Formula & Symmetry & Method & Magnetization [T] & Fermi-level spin polarization [%] \\
\hline
GdFeB4 & Pbam & r²SCAN & 1.09 & -21 \\
CaCr$_{4}$C$_{4}$ & I4/m & r²SCAN & 0.36 & 13 \\